Within r2SCAN meta-GGA, Sr5InAl5 (P-6m2) (remark: metallic, and in good metals electrons carry most of the heat) is found to have a bulk over shear modulus of 1.67, a longitudinal sound speed of 4.30 km/s, a transverse sound speed of 2.48 km/s, a mean sound speed of 2.75 km/s, a Debye temperature of 266 K and a minimum lattice thermal conductivity of 0.54 W/(m K).